1. ZrFe₄As₂ (Pnnm): PBEsol+DMFT at 600 K with a fixed double counting magnetic-ion contribution to the states at the poorer edge of the DMFT gap (0 if there is no gap or a wide band sets it) 0.00 %, electronic heat capacity coefficient by DMFT 165.9 mJ/(mol K²)
2. CoAl₃ (P6₃/mmc): r2SCAN meta-GGA E_above_hull 0.0 meV atom⁻¹, E_coh per atom 4.24 eV/atom, Fermi-level density of states 0.17 per eV per atom, band-structure Sommerfeld coefficient γ_band 1.60 mJ/(mol K²), D_calc 4.22 g/cc
3. Ti₅Mo₃ (P4/mmm), -2.25% uniaxial strain along [001]: PBEsol+DMFT Sommerfeld coefficient γ 35.472 mJ/(mol K²)
4. Ru₂Br₃Cl₃ (Pm): r2SCAN+rVV10 E_above_hull 7 meV atom⁻¹, E_coh per atom 3.33 eV/atom, Fermi-level density of states 0.61 per eV per atom, band-structure Sommerfeld coefficient γ_band 11.52 mJ/(mol K²), D_calc 4.69 g/cc
5. BiVO(PO4) (P-1): r2SCAN+U isochoric molar heat capacity at 50 K 24.8 J/(mol K), isochoric molar heat capacity at 100 K 60.8 J/(mol K), isochoric molar heat capacity at 200 K 111.2 J/(mol K), isochoric molar heat capacity at 298 K 140.8 J/(mol K), isochoric molar heat capacity at 600 K 177.6 J/(mol K), isochoric molar heat capacity at 1000 K 191.2 J/(mol K)
6. WCo5 (Cmmm), on the lattice of MnCo5: PBEsol+DMFT Sommerfeld coefficient γ 32.256 mJ/(mol K²)
7. V2W (Fmmm): a learned potential, harmonic, at constant volume, without any electrons' part, on a structure that the potential relaxed and DFT didn't constant-volume heat capacity C_V at 298 K (MLIP, harmonic approximation) 69.0 J/(mol K)
8. TiAg₈ (I4/mmm): PBEsol+DMFT Sommerfeld coefficient γ 28.755 mJ/(mol K²)
9. TiPd₅Cu₂ (Pbam): r2SCAN meta-GGA E_above_hull 39 meV atom⁻¹, E_coh per atom 4.48 eV/atom, Fermi-level density of states 0.36 per eV per atom, band-structure Sommerfeld coefficient γ_band 6.80 mJ/(mol K²), D_calc 10.39 g/cc
10. GaSi3C3N (R3m): a learned potential, harmonic, at constant volume, without any electrons' part, on a structure that the potential relaxed and DFT didn't constant-volume heat capacity C_V at 298 K (MLIP, harmonic approximation) 112.8 J/(mol K)
11. MgTiRhIn (F4̄3m): r2SCAN meta-GGA frequency of the lowest Γ-point optical mode (negative values denote imaginary frequencies) 154.4 cm^-1, directionally averaged linear coefficient of thermal expansion (CTE) at room temperature 11.94 ×10⁻⁶ K⁻¹, mode-averaged Grüneisen parameter at room temperature 2.026, C_p(300 K) 94.20 J/(mol K), standard entropy at 298.15 K 125.64 J/(mol K)
12. Cs₂Ge₂S₅ (C2/c): r2SCAN+rVV10 isochoric molar heat capacity at 50 K 86.4 J/(mol K), isochoric molar heat capacity at 100 K 137.7 J/(mol K), isochoric molar heat capacity at 200 K 186.3 J/(mol K), isochoric molar heat capacity at 298 K 204.3 J/(mol K), isochoric molar heat capacity at 600 K 218.7 J/(mol K), isochoric molar heat capacity at 1000 K 222.3 J/(mol K)
13. La6RuIr2Pt (R3): r2SCAN meta-GGA E_above_hull 46 meV atom⁻¹, E_coh per atom 5.67 eV/atom, Fermi-level density of states 0.45 per eV per atom, band-structure Sommerfeld coefficient γ_band 10.6 mJ/(mol K²), D_calc 8.36 g/cc, formation energy per atom including spin-orbit coupling -0.657 eV/atom
14. TiNi4Rh (P6/mmm): r2SCAN meta-GGA E_above_hull 84 meV atom⁻¹, E_coh per atom 5.08 eV/atom, Fermi-level density of states 0.88 per eV per atom, band-structure Sommerfeld coefficient γ_band 12.54 mJ/(mol K²), D_calc 9.05 g/cc
15. Hf₃Pd₂PtAl₃ (P6̄): r2SCAN meta-GGA E_above_hull 0.0 meV atom⁻¹, E_coh per atom 5.75 eV/atom, Fermi-level density of states 0.47 per eV per atom, band-structure Sommerfeld coefficient γ_band 9.90 mJ/(mol K²), D_calc 10.92 g/cc, formation energy per atom including spin-orbit coupling -0.897 eV/atom
16. CaZr₂TeO₈ (Cmmm): r2SCAN meta-GGA isochoric molar heat capacity at 50 K 29 J/(mol K), isochoric molar heat capacity at 100 K 86 J/(mol K), isochoric molar heat capacity at 200 K 176 J/(mol K), isochoric molar heat capacity at 298 K 224 J/(mol K), isochoric molar heat capacity at 600 K 276 J/(mol K), isochoric molar heat capacity at 1000 K 290 J/(mol K)
17. Cu₆TaVS₈ (P4̄m2): r2SCAN meta-GGA isochoric molar heat capacity at 50 K 94 J/(mol K), isochoric molar heat capacity at 100 K 203 J/(mol K), isochoric molar heat capacity at 200 K 317 J/(mol K), isochoric molar heat capacity at 298 K 357 J/(mol K), isochoric molar heat capacity at 600 K 387 J/(mol K), isochoric molar heat capacity at 1000 K 395 J/(mol K)
18. BaSnNbN₃ (Pna2₁): PET-MAD, harmonic, on a structure that the potential relaxed and DFT didn't first phononic band gap edge ratio from a machine-learned interatomic potential (upper/lower, 1 when there is no gap) 1.04, zero-point energy from a machine-learned potential 57.3 meV atom⁻¹, harmonic lattice entropy at 298 K from ML force field phonons 154.2 J/(mol K)
19. CuAu-I-type MnPd: r2SCAN meta-GGA E_above_hull 0.0 meV atom⁻¹, E_coh per atom 4.21 eV/atom, Fermi-level density of states 0.11 per eV per atom, band-structure Sommerfeld coefficient γ_band 0.54 mJ/(mol K²), D_calc 9.12 g/cc
20. MnCrIr₂ (P2/m): PBEsol+DMFT Sommerfeld coefficient γ 11.592 mJ/(mol K²)
21. amorphous Si70B30 oxynitride with 43% N: r2SCAN+rVV10 (remark: a learned potential made the glass) vibrational entropy S_vib at room temperature 1.36 k_B per atom, zero-point energy 116 meV atom⁻¹
22. MgTi₄S₈ (C2/m): r2SCAN meta-GGA E_above_hull 2 meV atom⁻¹, E_coh per atom 4.97 eV/atom, Fermi-level density of states 0.48 per eV per atom, band-structure Sommerfeld coefficient γ_band 14.7 mJ/(mol K²), D_calc 3.13 g/cc
23. Pd₉BiSb₂ (P4/mmm): r2SCAN meta-GGA E_above_hull 61 meV atom⁻¹, E_coh per atom 3.99 eV/atom, Fermi-level density of states 0.90 per eV per atom, band-structure Sommerfeld coefficient γ_band 25.6 mJ/(mol K²), D_calc 11.74 g/cc, formation energy per atom including spin-orbit coupling -0.283 eV/atom
24. BaSr₃As₃ (P2₁3): r2SCAN+rVV10 E_above_hull 60 meV atom⁻¹, E_coh per atom 3.77 eV/atom, Fermi-level density of states 0.99 per eV per atom, band-structure Sommerfeld coefficient γ_band 16.38 mJ/(mol K²), D_calc 4.77 g/cc